Computed values

Bi2B3N3Te4 (space group P321) | DFT-HSE06 | theoretical smallest valence-to-conduction band separation at the same k-point 0.87 eV
Na3BaAcO4 (space group Cm) | DFT-r2SCAN | theoretical smallest valence-to-conduction band separation at the same k-point 3.08 eV